Calculations on Hg3Zn5S6Te2 in P3m1, No. 156 (-1% uniaxial deformation along [0001]) with Stillinger-Weber (force field) yield a volume of 23.8 Å³/atom.
Calculations on RbIF in I4/mmm, No. 139 with DFT-PBEsol yield a volume of 29.7 Å³/atom.